Simulation summary

* monolayer GeS stacked on monolayer PdS2: r2SCAN+rVV10 with HSE06 band edges band offset CBM(GeS) − CBM(PdS2) 0.817 eV
* HfVCr4 (space group F-43m): r²SCAN ε_2 at 3 eV excluding the intraband (Drude) term 25, ε_2 at 5 eV excluding the intraband (Drude) term 7.7
* MgMn2(PO4)2 (space group P1): r2SCAN+U shifted to the HSE06 gap zero-frequency electronic refractive index 1.63, high-frequency dielectric constant ε_∞ 2.65, refractive index n (λ = 589 nm) 1.64, static electronic birefringence 0.020, birefringence (λ = 589 nm) 0.020, Abbe number 63
* YZnAsO (space group P4/nmm), substitutional Li on the Zn site, in the growth regime where the defect forms most readily: r2SCAN with HSE06 band edges defect formation energy at mid-gap -0.39 eV
* RbMnP2O7 (space group P21/c): r2SCAN+U elastic tensor component C44 26.0 GPa, elastic tensor component C55 30.6 GPa, elastic tensor component C66 54.2 GPa, elastic tensor component C15 -2.0 GPa, elastic tensor component C25 2.8 GPa, elastic tensor component C35 1.8 GPa
* Li5Pt2Si (space group P-4m2): r²SCAN Pt 5d electron count per atom (filled states) 9.3, platinum 5d band centre (filled states only, Fermi level at zero) -3.35 eV, Si 3p electron count per atom (filled states) 3.2, silicon 3p band centre (filled states only, Fermi level at zero) -3.82 eV
* Be3Bi2P4 (space group C2/c): r2SCAN+rVV10 formation energy -0.2 eV atom⁻¹
* Rb4Tl3AgBr8 (space group R-3m): r2SCAN+rVV10 mean Bader charge on rubidium atoms 0.83 e, mean Bader charge on thallium atoms 0.66 e, mean Bader charge on silver atoms 0.56 e, mean Bader charge on bromine atoms -0.73 e
* CuInTe2 (space group R3m): HSE06 lowest ω_opt(Γ) (< 0 if imaginary) 33.49 1/cm
* Zr3Se2Te4 (space group P-3m1), biaxial ε_∥ = -2.25%, (0001) plane: r2SCAN+D3(BJ) atomic volume 28 Å³/atom
* CrPd2Pt5 (space group I4/mmm): r²SCAN (remark: metallic, and in good metals electrons carry most of the heat) Pugh's ratio B/G 3.08, speed of longitudinal sound waves 4.38 km s⁻¹, shear-wave speed c_s 2.09 km s⁻¹, v_m 2.35 km s⁻¹, Debye temperature 283 K, minimum lattice contribution to the thermal conductivity 0.78 W/(m·K)
* MgNiP2O7 (space group P1): r2SCAN+U piezoelectric coefficient e_33 along the direction of its maximum 0.73 C/m², piezoelectric charge coefficient d_33 along the direction of its maximum 7.8 pC/N, maximum shear piezoelectric coefficient 14.8 pC/N, hydrostatic charge constant (d_h) 1.9 pC/N, maximum e31,f 0.90 C/m²
* Mn2SbBi (space group R-3m): GGA-PBEsol (remark: without LO-TO splitting) maximum zone-center phonon frequency (no LO-TO splitting) 190 1/cm
* Mg2ScHf3N6 (space group C2/m): r²SCAN fraction of daylight transmitted by a 10-nm-thick film 93 %, width of the photon-energy range with hyperbolic dispersion 0.00 eV, mean interband ε″ (800–2500 nm) 0.68
* C40 VSi2 (space group P6222), -2.4% uniaxial strain along [11-20]: LDA density of electronic states g(E) within roughly 0.2 eV on either side of the Fermi level 0.591 states/eV per atom, energy difference ΔE with respect to the unstrained lattice 9.164 meV per atom, axial stress under uniaxial loading (tensile positive) -10.02 GPa
* Li2BiPuS4 (space group P2/m): HSE06 calculated electronic band gap 2.2 eV
* Nb5Si3 (space group I4/mcm), under 4 GPa pressure: r2SCAN+D3(BJ)-ATM calculated electronic band gap 0.0 eV; vs observed: Nb5Si3 (I4/mcm) at ambient pressure: band gap = 0 eV (metallic, no gap)
* C24H36CoN2O8 (space group P1): r2SCAN+rVV10 net magnetization 0.0 μB/atom
* Mg2NiNb2O8 (space group C2/c), absolute temperature 300 K: r2SCAN+U wavenumber below which modes carry 50% of the heat in a polycrystal with 100 nm grains 90 1/cm, wavenumber below which modes carry 90% of the heat in a polycrystal with 100 nm grains 307 1/cm
* Co3Ni3Cu2 (space group Pmn21), superlattice period 2 + 2: GGA-PBEsol D_calc 9.379 g/cm^3, average nearest-neighbor distance ⟨d_NN⟩ 2.435 Å, a-axis lattice constant 8.058 Å, unit cell dimension b 4.965 Å, lattice parameter c 4.249 Å, average distance between Ni and its 12 nearest neighbours 2.466 Å
* LiInAs (space group P-3m1): r²SCAN In 5s electron count per atom (filled states) 1.1, VBM-referenced center of mass of the occupied In 5s partial DOS -6.08 eV, In 5p electron count per atom (filled states) 1.7, As 4s electron count per atom (filled states) 1.6, VBM-referenced center of mass of the occupied As 4s partial DOS -11.17 eV, As 4p electron count per atom (filled states) 4.2
* ScTi2Mn (space group I4/mmm): r²SCAN net magnetization 0.0 μB/atom
* SrPt3Ge (space group Cmcm): r²SCAN elastic tensor component C44 50.3 GPa, elastic tensor component C55 32.6 GPa, elastic tensor component C66 45.0 GPa
* CdGa4P4S (space group R3m), H interstitial, in the growth regime where the defect forms most readily: r2SCAN with HSE06 band edges defect formation energy at mid-gap 1.99 eV
* LiTaIrIn (space group F-43m): PET-OMat-S (machine-learned potential) lowest ω_opt(Γ) (< 0 if imaginary) 143.8 1/cm, average κ_L at room temperature 10.65 W/(m·K), isotopically pure lattice thermal conductivity κ_pure at room temperature, averaged over x, y and z 10.71 W/(m·K)
* AgCuCrF6(110) (space group C2/c), top layer Cu (out of CuCrF), then 2 F (out of 3 F), F (out of 3 F), CrF (out of CuCrF) and F: r2SCAN+U perpendicular relaxation of the outermost copper atoms away from the slab's central plane -0.37 Å
* Rb4CePu3S8 (space group R-3m): r2SCAN+rVV10 formation energy -2.0 eV atom⁻¹
* BaAg2SnSe4 (space group I222): r2SCAN+rVV10 convex hull distance ΔE_hull 0.0 meV per atom, cohesive energy (E_coh) 3.72 eV atom⁻¹, D_calc 5.89 g/cm^3, E_form (SOC) -0.862 eV atom⁻¹; vs observed: density = 5.941 g/cm³ (orthorhombic, calculated from X-ray cell)
* MgCd2Te3 (space group Cc): r2SCAN+rVV10 (remark: without LO-TO splitting) maximum zone-center phonon frequency (no LO-TO splitting) 259 1/cm
* Ba2CdB6O12 (space group R-3): r²SCAN (remark: without LO-TO splitting) maximum zone-center phonon frequency (no LO-TO splitting) 1535 1/cm
* Nb3TaTiMo2 (space group R-3m), 2 + 2 superlattice: LDA density of electronic states g(E) within roughly 0.4 eV on either side of the Fermi level 1.074 states/eV per atom
* amorphous AlHfOxNy (Al:Hf = 80:20, O:N = 92:8): r²SCAN (remark: a learned potential made the glass) dielectric constant κ (static) 10.827